| Formula | Space group | Theory | Remark | Electronic heat capacity coefficient γ [mJ/(mol K²)] |
|---|---|---|---|---|
| La2Co3RhPt6 | C2/m | PBEsol+DMFT | not the ground state | 129.8 |